Simulation summary

Within the Bethe-Salpeter equation (on r2SCAN's bands, from G0W0's gap), Ba3Sn2O6 [R3c, rhombohedral] (gap: G0W0) is found to have a calculated E_opt (lowest bright exciton, QP gap from G0W0) of 3.35 eV.
Negative charge carriers (e⁻) in CaAgSb [Pnma, orthorhombic] was studied in HSE06+SOC, where its Seebeck coefficient at 600 K and a carrier concentration of 1e+19 cm⁻³ equals -368 μV/K, its Seebeck coefficient at 600 K and a carrier concentration of 1e+20 cm⁻³ equals -198 μV/K and its Seebeck coefficient at 600 K and a carrier concentration of 1e+21 cm⁻³ equals -71 μV/K.